When FePO₄·H₂O (C2/c) (at 300 K) is calculated with r2SCAN+U, the lattice contribution to the thermal conductivity is 5.8 W m-1 K-1, the κ_lat without phonon-isotope scattering is 5.8 W m-1 K-1, the lattice thermal conductivity at a grain size of 100 nm is 4.4 W m-1 K-1, the lattice thermal diffusivity αL is 2.5 mm²/s, the constant-volume heat capacity is 2.36 MJ/(m³ K) and the anharmonic phonon line width in % of frequency (heat-capacity-weighted average) is 2.2. We ran r2SCAN+rVV10 on Ge1 Mg1 O3 (P2₁/m) (at 600 K) and found that its lattice contribution to the thermal conductivity is 9.1 W m-1 K-1, its κ_lat without phonon-isotope scattering is 9.2 W m-1 K-1, its lattice thermal conductivity at a grain size of 100 nm is 7.4 W m-1 K-1, its lattice thermal diffusivity αL is 2.9 mm²/s, its constant-volume heat capacity is 3.15 MJ/(m³ K) and its anharmonic phonon line width in % of frequency (heat-capacity-weighted average) is 2.8. We ran r2SCAN+U on barium strontium manganese oxide (BaSrMn₂O₅) (P4/mmm) (at 600 K) and found that its phononic part of the thermal conductivity for heat flow along the crystallographic a axis is 4.8 W m-1 K-1, its κ_lat (b axis) is 4.8 W m-1 K-1 and its κ_lat (c axis) is 2.8 W m-1 K-1. When Ca6 F1 N1 Sn2 (Fm3̄m) (at 600 K) is calculated with r²SCAN, the lattice contribution to the thermal conductivity is 1.7 W m-1 K-1, the κ_lat without phonon-isotope scattering is 1.7 W m-1 K-1, the lattice thermal conductivity at a grain size of 100 nm is 1.5 W m-1 K-1, the lattice thermal diffusivity αL is 0.98 mm²/s, the constant-volume heat capacity is 1.73 MJ/(m³ K) and the anharmonic phonon line width in % of frequency (heat-capacity-weighted average) is 7.5. We ran r²SCAN on O9 Rb2 Si4 (P6₃/m) (at 600 K) and found that its lattice contribution to the thermal conductivity is 3.1 W m-1 K-1, its κ_lat without phonon-isotope scattering is 3.2 W m-1 K-1, its lattice thermal conductivity at a grain size of 100 nm is 2.8 W m-1 K-1, its lattice thermal diffusivity αL is 1.1 mm²/s, its constant-volume heat capacity is 2.86 MJ/(m³ K) and its anharmonic phonon line width in % of frequency (heat-capacity-weighted average) is 2.9. When Ag1 In1 S4 Si1 (I4̄) (at 300 K) is calculated with r²SCAN, the phononic part of the thermal conductivity for heat flow along the crystallographic a axis is 1.9 W m-1 K-1, the κ_lat (b axis) is 1.9 W m-1 K-1 and the κ_lat (c axis) is 1.9 W m-1 K-1. We ran r²SCAN on strontium erbium oxide (SrEr₂O₄) (Pnma) (at 300 K) and found that its lattice contribution to the thermal conductivity is 5.5 W m-1 K-1, its κ_lat without phonon-isotope scattering is 5.5 W m-1 K-1, its lattice thermal conductivity at a grain size of 100 nm is 3.8 W m-1 K-1, its lattice thermal diffusivity αL is 2.2 mm²/s, its constant-volume heat capacity is 2.45 MJ/(m³ K) and its anharmonic phonon line width in % of frequency (heat-capacity-weighted average) is 2.3. We ran r²SCAN on olivine-type LiScSiO₄ (at 300 K) and found that its lattice contribution to the thermal conductivity is 4.8 W m-1 K-1, its κ_lat without phonon-isotope scattering is 4.9 W m-1 K-1, its lattice thermal conductivity at a grain size of 100 nm is 3.7 W m-1 K-1, its lattice thermal diffusivity αL is 1.8 mm²/s and its constant-volume heat capacity is 2.68 MJ/(m³ K). When Se1 Te1 W1 (C2/m) (at 300 K) is calculated with r2SCAN+rVV10 (remark: metallic, and in good metals electrons carry most of the heat; the lattice part leaves out scattering by electrons, so may be too high), the lattice contribution to the thermal conductivity is 9.3 W m-1 K-1, the κ_lat without phonon-isotope scattering is 9.5 W m-1 K-1, the lattice thermal conductivity at a grain size of 100 nm is 5.5 W m-1 K-1, the lattice thermal diffusivity αL is 5.7 mm²/s, the constant-volume heat capacity is 1.64 MJ/(m³ K) and the anharmonic phonon line width in % of frequency (heat-capacity-weighted average) is 0.65. We ran r²SCAN on In1 N1 O1 Zn1 (Pmc2₁) (at 300 K) and found that its phononic part of the thermal conductivity for heat flow along the crystallographic a axis is 17 W m-1 K-1, its κ_lat (b axis) is 14 W m-1 K-1 and its κ_lat (c axis) is 18 W m-1 K-1. When ScInS3 (Cmc21) (at 300 K) is calculated with r2SCAN+rVV10, the lattice contribution to the thermal conductivity is 5.1 W m-1 K-1, the κ_lat without phonon-isotope scattering is 5.1 W m-1 K-1, the lattice thermal conductivity at a grain size of 100 nm is 3.0 W m-1 K-1, the lattice thermal diffusivity αL is 3.2 mm²/s, the constant-volume heat capacity is 1.61 MJ/(m³ K) and the anharmonic phonon line width in % of frequency (heat-capacity-weighted average) is 1.8. When barium lanthanum silver sulfide (BaLaAgS₃) (Pnma) (at 300 K) is calculated with r2SCAN+rVV10, the phononic part of the thermal conductivity for heat flow along the crystallographic a axis is 1.2 W m-1 K-1, the κ_lat (b axis) is 2.6 W m-1 K-1 and the κ_lat (c axis) is 1.2 W m-1 K-1. We ran r²SCAN on ordered K₀.₇₅Li₀.₂₅Si (Pnma) (at 300 K) and found that its phononic part of the thermal conductivity for heat flow along the crystallographic a axis is 0.59 W m-1 K-1, its κ_lat (b axis) is 0.58 W m-1 K-1 and its κ_lat (c axis) is 0.54 W m-1 K-1. When K2CdCr2O8·2H2O (P-1) (at 300 K) is calculated with r²SCAN, the lattice contribution to the thermal conductivity is 1.4 W m-1 K-1, the κ_lat without phonon-isotope scattering is 1.4 W m-1 K-1, the lattice thermal conductivity at a grain size of 100 nm is 1.3 W m-1 K-1, the lattice thermal diffusivity αL is 0.69 mm²/s and the constant-volume heat capacity is 2.10 MJ/(m³ K). We ran r2SCAN+rVV10 on barium aluminum telluride (BaAl₂Te₄) (P4/nbm) (at 300 K) and found that its lattice contribution to the thermal conductivity is 2.1 W m-1 K-1, its κ_lat without phonon-isotope scattering is 2.1 W m-1 K-1, its lattice thermal conductivity at a grain size of 100 nm is 1.4 W m-1 K-1, its lattice thermal diffusivity αL is 1.8 mm²/s, its constant-volume heat capacity is 1.12 MJ/(m³ K) and its anharmonic phonon line width in % of frequency (heat-capacity-weighted average) is 1.1. When niobium vanadium oxide (NbVO₄) (P2/c) (at 600 K) is calculated with r2SCAN+U, the lattice contribution to the thermal conductivity is 5.3 W m-1 K-1, the κ_lat without phonon-isotope scattering is 5.3 W m-1 K-1, the lattice thermal conductivity at a grain size of 100 nm is 4.3 W m-1 K-1, the lattice thermal diffusivity αL is 1.5 mm²/s, the constant-volume heat capacity is 3.49 MJ/(m³ K) and the anharmonic phonon line width in % of frequency (heat-capacity-weighted average) is 3.9. We ran r2SCAN+rVV10 on beta-InSe (P6₃/mmc) (at 600 K) and found that its lattice contribution to the thermal conductivity is 3.6 W m-1 K-1, its κ_lat without phonon-isotope scattering is 3.6 W m-1 K-1, its lattice thermal conductivity at a grain size of 100 nm is 2.3 W m-1 K-1, its lattice thermal diffusivity αL is 2.6 mm²/s, its constant-volume heat capacity is 1.39 MJ/(m³ K) and its anharmonic phonon line width in % of frequency (heat-capacity-weighted average) is 2.3. We ran r2SCAN+rVV10 on rubidium lithium cerium sulfide (RbLiCe₂S₄) (Cmcm) (at 600 K) and found that its phononic part of the thermal conductivity for heat flow along the crystallographic a axis is 1.8 W m-1 K-1, its κ_lat (b axis) is 1.0 W m-1 K-1 and its κ_lat (c axis) is 1.1 W m-1 K-1. When F3 S1 Sr3 (R3̄) (at 300 K) is calculated with r²SCAN, the lattice contribution to the thermal conductivity is 3.8 W m-1 K-1, the κ_lat without phonon-isotope scattering is 3.8 W m-1 K-1, the lattice thermal conductivity at a grain size of 100 nm is 2.5 W m-1 K-1, the lattice thermal diffusivity αL is 2.2 mm²/s, the constant-volume heat capacity is 1.75 MJ/(m³ K) and the anharmonic phonon line width in % of frequency (heat-capacity-weighted average) is 2.5. We ran r²SCAN on wadeite-type Rb₂SnSi₃O₉ (at 300 K) and found that its phononic part of the thermal conductivity for heat flow along the crystallographic a axis is 2.3 W m-1 K-1, its κ_lat (b axis) is 2.3 W m-1 K-1 and its κ_lat (c axis) is 2.9 W m-1 K-1. We ran r2SCAN+rVV10 on P2 Pt1 S6 (R3) (at 300 K) and found that its phononic part of the thermal conductivity for heat flow along the crystallographic a axis is 15 W m-1 K-1, its κ_lat (b axis) is 15 W m-1 K-1 and its κ_lat (c axis) is 2.2 W m-1 K-1. When barium gadolinium fluoride (BaGdF₅) (C2/c) (at 300 K) is calculated with r²SCAN, the phononic part of the thermal conductivity for heat flow along the crystallographic a axis is 2.4 W m-1 K-1, the κ_lat (b axis) is 1.4 W m-1 K-1 and the κ_lat (c axis) is 2.2 W m-1 K-1. We ran r²SCAN on La1 O2 Te1 Y1 (I4mm) (at 600 K) and found that its lattice contribution to the thermal conductivity is 2.6 W m-1 K-1, its κ_lat without phonon-isotope scattering is 2.6 W m-1 K-1, its lattice thermal conductivity at a grain size of 100 nm is 2.2 W m-1 K-1, its lattice thermal diffusivity αL is 1.3 mm²/s, its constant-volume heat capacity is 1.92 MJ/(m³ K) and its anharmonic phonon line width in % of frequency (heat-capacity-weighted average) is 4.4. When Ca2 O10 Si2 Sn1 Ti1 (P1̄) (at 300 K) is calculated with r²SCAN, the lattice contribution to the thermal conductivity is 2.8 W m-1 K-1, the κ_lat without phonon-isotope scattering is 2.8 W m-1 K-1, the lattice thermal conductivity at a grain size of 100 nm is 2.4 W m-1 K-1, the lattice thermal diffusivity αL is 1.2 mm²/s, the constant-volume heat capacity is 2.44 MJ/(m³ K) and the anharmonic phonon line width in % of frequency (heat-capacity-weighted average) is 4.1.